Simulation summary

Within r2SCAN+U+rVV10, Cs4CuSb2Cl12 in C2/m is found to have a magnetic moment per atom of 0.00 μB/atom.
Within r2SCAN, orthorhombic FeNi12Rh5 in Cmmm is found to have a magnetic moment per atom of 0.93 μB/atom.
Within HSE06, monoclinic C4H8Cl3GaO in P21/m is found to have a computed band-gap energy of 6.56 eV.
Within r2SCAN, tetragonal FeGe2 in P4/mmm (AFM stacking of FM (110) layers) is found to have a magnetic moment per atom of 0.00 μB/atom.
tetragonal V5Mn4Fe in P4/mmm was studied in r2SCAN, where its volume-normalised absorption cross-section of a small spherical particle in water over 400–700 nm equals 10 μm²/μm³ and its volume-normalised absorption cross-section of a small spherical particle in water over 700–1350 nm equals 6.0 μm²/μm³.
Within r2SCAN+rVV10, CsInNbCl6 in C2/c is found to have a ΔE_hull of 119 meV atom⁻¹, a cohesive energy of 3.64 eV per atom and a D_calc of 3.21 g/cm³.
Within r2SCAN, tetragonal LaZn2InAl in I-4m2 is found to have an electric field gradient Vzz at Al of -2.15 ×10²¹ V/m², an aluminum electric field gradient (EFG) asymmetry parameter of 0.00, a magnitude of CQ(Al) of 7.63 MHz and a highest nuclear quadrupole resonance frequency of aluminum of 2.29 MHz.
Within r2SCAN, monoclinic Zr2Ni7 in C2/m is found to have a ħω_p (intraband, unscreened) of 3.30 eV, a lowest bare plasma energy over all polarisations of 3.09 eV, a lowest plasmon excitation energy of 14.43 eV, a localized surface plasmon resonance quality factor −ε1/ε2 at 633 nm of 0.28, a solar-weighted absorptance of an optically thick sample of 36 % and a luminous transmittance of a 10 nm thick film of 20 %.
Within r2SCAN, ThIr in Cmcm is found to have a distance between the nearest thorium and iridium atoms of 2.90 angstrom.
Within r2SCAN+rVV10, Ag2ZrTe3 in C2/m is found to have a ΔE_hull of 7 meV atom⁻¹, a cohesive energy of 3.87 eV per atom, a D_calc of 6.87 g/cm³ and an energy of formation including the spin-orbit interaction of -0.556 eV per atom.
Nd3IrO7 in Pm was studied in r2SCAN, where its mean atomic spin moment of iridium including its induced spin density equals 2 μB.
ZrPt12In3 in P4/mmm was studied in r2SCAN, where its orbital-resolved DOS at EF for Zr 4d (eV⁻¹ per Zr atom) equals 0.20, its orbital-resolved DOS at EF for Pt 5d (eV⁻¹ per Pt atom) equals 0.73, its orbital-resolved DOS at EF for In 5s (eV⁻¹ per In atom) equals 0.10 and its orbital-resolved DOS at EF for In 5p (eV⁻¹ per In atom) equals 0.094.
Within r2SCAN+U, triclinic CuFe2H2As2O10 in P-1 is found to have an electric field gradient Vzz at H of 3.31 ×10²¹ V/m², a hydrogen electric field gradient (EFG) asymmetry parameter of 0.16, a magnitude of CQ(H) of 0.229 MHz, a highest nuclear quadrupole resonance frequency of hydrogen of 0.181 MHz, an electric field gradient Vzz at As of 10.7 ×10²¹ V/m² and an arsenic electric field gradient (EFG) asymmetry parameter of 0.22.
hexagonal CsK4AuAs2 in P63/mmc was studied in r2SCAN+rVV10, where its ⟨V_Bader⟩(Cs) equals 37.7 Å3, its ⟨V_Bader⟩(K) equals 25.7 Å3, its ⟨V_Bader⟩(Au) equals 34.4 Å3 and its ⟨V_Bader⟩(As) equals 52.2 Å3.
orthorhombic Eu3InP3 in Pnma was studied in r2SCAN+rVV10, where its B0 equals 50 GPa.
orthorhombic ScTi2N2 in Immm was studied in r2SCAN, where its atomic volume equals 12.3 Å³ per atom.
Within r2SCAN, monoclinic K2SmYO4 in P2/m is found to have an effective mass of electrons of 0.73 m₀.
Within r2SCAN+rVV10 shifted to the HSE06 gap, triclinic PdPaF6 in P-1 is found to have a computed E_onset − Eg of 0.08 eV, a photon energy at which the direct absorption coefficient reaches 10 μm⁻¹ of 2.55 eV, an α_dir(589 nm) of 1.4 per μm and a theoretical maximum power conversion efficiency of a 0.5 μm thick solar cell from direct absorption of 18.9 %.
Within r2SCAN+rVV10, the (010) surface of S2N2 in P21/c is found to have an E_surf of 0.18 J m-2.
Within r2SCAN, tetragonal PdPt6Cu in P4/mmm is found to have a ⟨V_Bader⟩(Pd) of 13.5 Å3, a ⟨V_Bader⟩(Pt) of 15.8 Å3 and a ⟨V_Bader⟩(Cu) of 9.8 Å3.
Within r2SCAN+rVV10, Si95H5 glass (density 2.312 g/cm³) (remark: a learned potential made the glass; this method failed its lab check; its conductivities tend to be low) is found to have a κAF(100 K) of 0.454 W m-1 K-1, a κAF(150 K) of 0.594 W m-1 K-1, a κAF(200 K) of 0.674 W m-1 K-1, a κAF(250 K) of 0.721 W m-1 K-1, a κAF(400 K) of 0.783 W m-1 K-1 and a κAF(500 K) of 0.800 W m-1 K-1.
Within r2SCAN, monoclinic Ta5Ru in C2/m is found to have an atomic volume of 17.2 Å³ per atom.
Within r2SCAN, AgSnO(AsO4) in C2/c is found to have a B0 of 101 GPa.
Li2CuO2 in Immm (temperature: 300) was studied in Boltzmann equation in PET-MAD, on a structure that the potential relaxed and DFT didn't, where its cutoff MFP giving half of the total lattice thermal conductivity at 300 K by the BTE with a machine-learned force field equals 26.1 nm, its a-axis lattice thermal conductivity at 300 K (BTE, machine-learned potential) equals 12.52 W m-1 K-1, its κ_lat along the b axis at 300 K from the phonon Boltzmann equation with a machine-learned potential equals 20.87 W m-1 K-1 and its c-axis κ_lat at 300 K from Boltzmann transport with a machine-learned force field equals 13.40 W m-1 K-1.